Compound  Symmetry  Method  Result
VHgCl2  P-3m1  HSE06  sizes of the largest moments within atomic spheres (V) 2.47 μB
Fe10O11F9  P1  HSE06  sizes of the largest moments within atomic spheres (Fe) 3.94 μB; sizes of the largest moments within atomic spheres (O) 0.12 μB
CrLiRb2Br6  P-3m1  HSE06  sizes of the largest moments within atomic spheres (Cr) 2.92 μB
CoTlCl4  P-1  HSE06  sizes of the largest moments within atomic spheres (Co) 2.92 μB; sizes of the largest moments within atomic spheres (Cl) 0.17 μB